DFT results

SrDy2Al2O7 in I4/mmm; r2SCAN; elastic stiffness C11 330 GPa; elastic stiffness C12 103 GPa; elastic stiffness C13 140 GPa; elastic stiffness C33 315 GPa; elastic stiffness C44 137 GPa; elastic stiffness C66 144 GPa
Sr3YIrO6 in R-3c; r2SCAN; elastic stiffness C11 184 GPa; elastic stiffness C12 79.3 GPa; elastic stiffness C13 73.8 GPa; elastic stiffness C33 263 GPa; elastic stiffness C44 68.5 GPa; elastic stiffness C14 11.2 GPa
BeCdGe2P4 in I-4; r2SCAN; elastic stiffness C16 0.7 GPa
Gd2CF2 in P-3m1; r2SCAN; elastic stiffness C11 212 GPa; elastic stiffness C12 79.9 GPa; elastic stiffness C13 78.5 GPa; elastic stiffness C33 178 GPa; elastic stiffness C44 77.4 GPa; elastic stiffness C14 7.1 GPa
FePt9Zn2 in P4/mmm; r2SCAN; elastic stiffness C11 318 GPa; elastic stiffness C12 199 GPa; elastic stiffness C13 204 GPa; elastic stiffness C33 312 GPa; elastic stiffness C44 104 GPa; elastic stiffness C66 105 GPa
Sc2Au in Pnma; r2SCAN; elastic stiffness C11 116 GPa; elastic stiffness C12 61.5 GPa; elastic stiffness C13 66.9 GPa; elastic stiffness C22 147 GPa; elastic stiffness C23 73.0 GPa; elastic stiffness C33 161 GPa
La2Rh2Zn15 in R-3m; r2SCAN; elastic stiffness C11 166 GPa; elastic stiffness C12 55.9 GPa; elastic stiffness C13 63.1 GPa; elastic stiffness C33 145 GPa; elastic stiffness C44 37.2 GPa; elastic stiffness C14 -2.4 GPa
CaYRhGe2 in C2/m; r2SCAN; elastic stiffness C46 -1.1 GPa
sulvanite-type Cu3NbTe4; r²SCAN+rVV10; elastic stiffness C11 71.6 GPa; elastic stiffness C12 21.3 GPa; elastic stiffness C44 25.1 GPa
thallium(I) dihydrogen phosphate in P21/c; r2SCAN; elastic stiffness C46 0.5 GPa
NiRh6Ir2 in P-1; r2SCAN; elastic stiffness C24 1.4 GPa; elastic stiffness C25 -14.9 GPa; elastic stiffness C26 -2.0 GPa; elastic stiffness C34 -0.3 GPa; elastic stiffness C35 -3.2 GPa; elastic stiffness C36 -0.7 GPa
Ge(BF4)2 in C2; r²SCAN+rVV10 and r²SCAN; elastic stiffness C44 13.2 GPa; elastic stiffness C55 27.5 GPa; elastic stiffness C66 10.1 GPa; elastic stiffness C15 6.9 GPa; elastic stiffness C25 -3.4 GPa; elastic stiffness C35 8.7 GPa
La6P3SeS2 in C2/m; r²SCAN+rVV10; elastic stiffness C46 -11.0 GPa
Ba4GeN4 in P-1; r2SCAN; elastic stiffness C45 0.7 GPa; elastic stiffness C46 1.8 GPa; elastic stiffness C56 -0.2 GPa
FeCo4Ge in C2/m; r2SCAN; elastic stiffness C11 289 GPa; elastic stiffness C12 156 GPa; elastic stiffness C13 117 GPa; elastic stiffness C22 253 GPa; elastic stiffness C23 149 GPa; elastic stiffness C33 262 GPa
Zr2PtSi2 in C2/m; r2SCAN; elastic stiffness C46 18.4 GPa
TlCu2IBr2 in P21/m; r²SCAN+rVV10; elastic stiffness C46 -0.1 GPa
Mn2AgAu8 in C2/m; r2SCAN; elastic stiffness C11 171 GPa; elastic stiffness C12 123 GPa; elastic stiffness C13 108 GPa; elastic stiffness C22 163 GPa; elastic stiffness C23 123 GPa; elastic stiffness C33 171 GPa
La4IrAu in P21/m; r2SCAN; elastic stiffness C46 -4.3 GPa
CaCoO3 in P-1; r²SCAN+U; elastic stiffness C44 36.2 GPa; elastic stiffness C55 55.4 GPa; elastic stiffness C66 24.0 GPa; elastic stiffness C14 -4.7 GPa; elastic stiffness C15 35.8 GPa; elastic stiffness C16 1.3 GPa
Ca6TiO8 in Fm-3m; r2SCAN; elastic stiffness C11 223 GPa; elastic stiffness C12 61.5 GPa; elastic stiffness C44 76.0 GPa
Cu2GaSe2S in Cc; r2SCAN; elastic stiffness C44 19.6 GPa; elastic stiffness C55 24.8 GPa; elastic stiffness C66 31.3 GPa; elastic stiffness C15 11.4 GPa; elastic stiffness C25 -11.0 GPa; elastic stiffness C35 0.8 GPa
TaPd3Au2 in Cmmm; r2SCAN; elastic stiffness C44 90.9 GPa; elastic stiffness C55 99.0 GPa; elastic stiffness C66 70.8 GPa
AgGaTe2 in P21/c; r²SCAN+rVV10; elastic stiffness C11 85.1 GPa; elastic stiffness C12 29.3 GPa; elastic stiffness C13 35.2 GPa; elastic stiffness C22 54.6 GPa; elastic stiffness C23 30.5 GPa; elastic stiffness C33 71.8 GPa